compound, space group, system, functional, result
Ge5Si, P3m1, +1.6% uniaxial strain along [0001], PET-OMat-S (machine-learned potential), total energy per atom referenced to zero strain 2.320 meV/atom; stress along the uniaxial loading direction (positive for tension) 2.001 GPa
Sr2SCl2, R-3m, -, AFQMC, cohesive energy (E_coh) 4.470 eV/atom